## Ga2MgS4 (C2/c, #15)
r²SCAN+D4 results
unit cell volume: 1736 Å³
number of formula units Z: 12

## GeN2OSi (Cc, #9)
SevenNet-0+D3(BJ) (machine-learned potential) results
unit cell volume (20 atoms): 256.8 Å³

## Mg19N18Zn8 (R3m, #160)
r2SCAN results
unit cell volume (hexagonal axes): 1646 Å³
number of formula units Z: 3
volume per atom: 12.19 Å³

## Cu2Mg (P63/mmc, #194)
EAM (force field) results
unit cell volume (12 atoms): 182.2 Å³
volume per atom: 15.18 Å³